At the SevenNet-l3i5 (machine-learned potential) level, the calcium zinc ruthenium oxide Ca₇ZnRu₂O₁₂ [No. 155] shows a compression modulus of 106 GPa. According to DFT (r2SCAN), Ca3Sb [Pm-3m] has an E_form of -0.62 eV/atom. According to r²SCAN+rVV10, In (101) bonded to B-ended NbB₂ (0001) has a W_sep of 1.88 J m-2, a Wad (capped at 2γ_metal) of 1.03 J m-2, a wetting angle of 0 ° and a vertical distance across the interface of 2.37 Å. At the DFT (r2SCAN) level, MgHf3Mn2 [P4/mmm] shows a net spin moment of 0.00 μB/atom. According to r²SCAN+rVV10, the barium silver tin antimonide Ba₂Ag₄SnSb₃ [No. 115] has a DOS at the Fermi level of 0.31 per eV per atom. According to DFT (r2SCAN), intermetallic YbNiIn₄ [No. 63] has a Drude plasma energy ħΩ_p of 4.35 eV, a Fermi velocity vF (rms) of 6.03 ×10⁵ m/s, a ρ0λ product of 16.5 ×10⁻¹⁶ Ω m², an ωp,min of 3.39 eV, a max. plasma freq. of 5.16 eV and a figure of merit ρλ along the optimal transport axis of 12.2 ×10⁻¹⁶ Ω m². According to r²SCAN+U, LaMo(PO₄)₂ [No. 164] has a d ln μ/d ln V of the magnetic moment μ of 0.08 and a hydrostatic bulk modulus of 123 GPa. At the r²SCAN+rVV10 level, Cm2Br3 [C2/m] shows a total moment μ_tot of 0.00 μB per formula unit. At the hybrid DFT (HSE06) level, the (010) surface of KCuZrSe3 [Cmcm] (ending in half a plane of K over 2 Se, from the bulk band edges) shows a surface ionization potential (IP) of 2.44 eV. According to DFT (r2SCAN), the sodium platinum fluoride NaPtF₆ [No. 148] has an E_form of -1.87 eV/atom. According to DFT (r2SCAN), Nd(HCO₂)₃ [No. 160] (remark: signs depend on the cell's orientation) has an electronic contribution to the Pockels coefficient r22 of -1.11 pm/V, an electronic contribution to the Pockels coefficient r51 of 0.01 pm/V, an electronic contribution to the Pockels coefficient r33 of 0.31 pm/V and an electronic contribution to the Pockels coefficient r13 of 0.01 pm/V. According to DFT (r2SCAN), Cu₆GeSi [No. 123] (remark: metallic, and in good metals electrons carry most of the heat) has a bulk-to-shear modulus ratio of 2.65, a speed of longitudinal sound waves of 5.24 km s⁻¹, a transverse sound velocity of 2.63 km s⁻¹, a mean sound velocity vm of 2.95 km s⁻¹, a Debye temperature θD of 383 K and an amorphous limit of the lattice thermal conductivity of 1.1 W/(m K).